Calculated properties

Task: estimate the r2SCAN result for NiPdGa2 (P2_1).
Answer: quadrupole coupling size (Pd) 16.1 MHz and highest NQR line (Pd) 4.38 MHz